η-Ti3NiAl2O was studied in r²SCAN, where its hull distance equals 0.0 meV atom⁻¹, its cohesive energy equals 5.36 eV atom⁻¹, its DOS at the Fermi level equals 0.52 per eV per atom, its unrenormalized Sommerfeld coefficient γ0 equals 8.54 mJ/(mol K²) and its crystallographic density Dx equals 4.99 g/cm^3.